Simulation summary

## TiB₂(101̄1)/rhombohedral Ga₂O₃(0001) interface
r2SCAN+rVV10 results
shortest interatomic distance across the interface: 1.49 Å
interfacial dipole energy: 0.07 eV

## hexagonal Au₂Nb in No. 191
rev-vdW-DF2 results
formation energy from the elements: -0.2 eV/atom

## monoclinic Mo₃Zr₂Si₄ in No. 14
r²SCAN results
450 nm reflectance: 45 %
550 nm reflectance: 49 %
633 nm reflectance: 54 %
650 nm reflectance: 55 %

## monoclinic SrCrP₂O₈ in No. 12
HSE06 results
calculated electronic band gap: 1.9 eV

## zincblende boron phosphide in No. 216
Meep, on r2SCAN with the gap of HSE06 results
wire-grid polarization extinction ratio (PER) at 365 nm: 0.7 dB
wire grid polariser transmission at 365 nm: 96 %

## (101̄1) C14 Co₂Ta surface in No. 194, half a plane of Ta termination above 2 Co and, on the other side, half a plane of Ta termination above TaCo
r²SCAN results
average surface energy: 2.91 J/m2
azimuthally averaged mean surface stress (tensile > 0): 2.1 N/m

## alpha-Ga4GeO8 in C2/m
r²SCAN results
net spin moment: 0.0 Bohr magnetons per atom

## C4H9NO in P21/c
r2SCAN+rVV10 results
stiffness coefficient c44: 6.6 GPa
stiffness coefficient c55: 9.0 GPa
stiffness coefficient c66: 11.2 GPa
stiffness coefficient c15: -3.4 GPa
stiffness coefficient c25: 0.6 GPa
stiffness coefficient c35: -10.1 GPa

## La8Ti3W13O51 in P3m1, wavelength: 633, thickness: 10
r²SCAN results
CIELAB a*: 57
b* color value (+ yellow, − blue): 6
chroma in the L*a*b* color space: 57
solar absorption efficiency of a flat surface: 44 %
T_vis (daylight, 10 nm thick film): 94 %
hyperbolic window width ΔE: 0.00 eV

## monoclinic CdAg₂SiSe₃S in No. 8, Co substitutional on Cd (CoCd), under the most favorable growth conditions for the defect
r2SCAN+rVV10 with HSE06 band edges results
remark: further charges may be stable
midgap formation energy: 0.53 eV

## tetragonal CuAgZn in No. 107
PBEsol results
average DOS within approximately ±0.2 eV of the Fermi level: 0.278 states/eV per atom
mean Fermi speed: 11.12 10⁵ m/s
single-crystal elastic constant C11: 157.1 GPa
single-crystal elastic constant C12: 106.0 GPa
single-crystal elastic constant C13: 130.1 GPa
single-crystal elastic constant C33: 119.2 GPa

## tetragonal Al₂Mo₅V in No. 115
r²SCAN results
mean imaginary part of the interband dielectric function from 800 to 2500 nm: 62